DFT results

| Formula | Space group | System | Theory | Remark | Sommerfeld constant [mJ/(mol K²)] |
|---|---|---|---|---|---|
| TiFeSi | Pnma | (010) surface, 5.8 Å film | PBEsol+DMFT | - | 10.500 |
| ZrMoN | P4/nmm, tetragonal | -1% uniaxial strain along [110] | PBEsol+DMFT | - | 2.910 |
| Fe5Ir6Ga | C2/m, monoclinic | - | PBEsol+DMFT | not the ground state | 91.58 |
| Ru2IrO6 | - | (0001)-oriented slab, about 8 Å thick ({111} on the underlying cubic axes) | PBEsol+DMFT | - | 10.080 |